Calculated properties

| Compound | Symmetry | Theory | Result |
|---|---|---|---|
| PdCu₂AgAu | C2/m | r2SCAN | conventional cell volume 291.8 Å³; number of atoms in the cell 20 |
| Bi₂O₃ | Pbcn | r2SCAN | conventional cell volume 352.8 Å³; number of formula units Z 4; volume per atom 17.64 Å³ |
| Al₂Ti₅N₃ | R3̄m | r2SCAN | conventional cell volume (hexagonal axes, Z = 3) 369.9 Å³; volume per atom 12.33 Å³ |
| MgPt₂Cd | P4/mmm | r2SCAN | conventional cell volume 65.04 Å³; number of formula units Z 1 |
| In₂GaAlAs₄ | Pm | HSE06 | conventional cell volume 205.1 Å³; number of formula units Z 1 |
| NaAu2AlF6 | R-3 | MS-B86bl | conventional cell volume (hexagonal axes) 419.1 Å³; number of formula units Z 3; volume per atom 13.97 Å³ |
| Mg₄TaO₅ | I4/m | PBEsol | conventional cell volume (Z = 2) 197.4 Å³ |
| Cu3N | Pm-3m | r²SCAN+D3(BJ)-ATM | conventional cell volume 53.77 Å³; number of formula units Z 1 |
| LaCoSnN | P4/nmm | r2SCAN | conventional cell volume 147.6 Å³; number of atoms in the cell 8 |
| AlN | R3m | PBEsol | conventional cell volume (hexagonal axes) 314.9 Å³; number of formula units Z 15; volume per atom 10.50 Å³ |
| SrSb | Immm | optB88-vdW | conventional cell volume 314.6 Å³; number of atoms in the cell 8 |
| Cu₆SnO₈ | Fm3̄m | MACE-MPA-0 (machine-learned potential) | conventional cell volume 803.5 Å³; number of formula units Z 4 |